First-principles data

| Formula | Symmetry | Functional | Remark | Result |
|---|---|---|---|---|
| Na3Al(BO3)2 | P-3m1, #164 | DFT (r2SCAN) | - | total magnetic moment per formula unit 0.00 μB |
| NaHg2InTe4 | I-4 | DFT (r2SCAN) | - | magnetic moment 0.00 μB/formula unit |
| Ce2Co3Ge5 | Ibam | DFT (r2SCAN) | - | magnetic moment per formula unit 0.01 μB |
| I-copper tungsten sulfide | I-42m, #121 | HSE06+D3 | - | total spin moment per formula unit 0.00 μB |
| Fe3ReO6 | P2_1/c, #14 | PBE+U | another spin order may be lower | net magnetic moment 11.0 μB/formula unit |
| Hf3Mn2Al | P4/mmm, #123 | DFT (r2SCAN) | - | magnetic moment 0.00 μB per formula unit |
| TiTa14W | Cmmm, #65 | DFT (r2SCAN) | - | total magnetic moment 0.33 μB per formula unit |
| RbUF6 | R-3, #148 | PBEsol+SOC | another spin order may be lower | magnetic moment 0.77 μB/formula unit |
| FeRhIrAl | F-43m, #216 | DFT (r2SCAN) | - | net magnetic moment per formula unit 4.6 μB |
| Ag2CdSnO4 | C2/m, #12 | DFT (r2SCAN) | - | net moment per formula unit 0.00 μB |
| B2 YRh | - | B3LYP | - | total magnetic moment per formula unit 0.00 μB |
| Ta4V2Ni3Si3 | Amm2, #38 | DFT (r2SCAN) | the magnetic order is undecided | total magnetic moment 0.00 μB per formula unit |
| Y2Mo3O12 | R32 | DFT-PBE | - | magnetic moment per formula unit 0.00 μB |
| Pd5AlSe2 | I4/mmm, #139 | DFT (r2SCAN) | - | total magnetic moment per formula unit 0.00 μB |
| LaPdMnGe2 | I-4m2, #119 | AM05+SOC | - | total magnetic moment 3.85 μB/formula unit |
| Rh3NiAl2 | P4/mmm, #123 | DFT (r2SCAN) | another spin order may be lower | total magnetic moment 1.96 μB/formula unit |
| W18BeAl2Si3 | Pmmm, #47 | DFT (r2SCAN) | - | total spin moment 0.00 μB per formula unit |
| MgCdTe2 | P-4m2, #115 | r2SCAN+rVV10 | - | net moment 0.00 μB per formula unit |
| Li5Mn3P4 | P-4m2, #115 | DFT (r2SCAN) | the magnetic order is undecided | total spin moment per formula unit 4.04 μB |
| PbMgI4 | P-3m1, #164 | r2SCAN+rVV10 | - | magnetic moment 0.00 μB/formula unit |
| Cu2MoO3 | Pm | DFT (r2SCAN) | - | total spin moment per formula unit 0.00 μB |
| BaCu3NbO5 | P-1 | hybrid DFT (HSE06) | - | total spin moment per formula unit 0.00 μB |
| AgTaO3 (silver tantalate) | Pnma, #62 | hybrid DFT (HSE06) | - | total spin moment per formula unit 0.00 μB |
| Ru3PtNi2 | P3m1, #156 | DFT (r2SCAN) | another spin order may be lower | magnetic moment 1.68 μB per formula unit |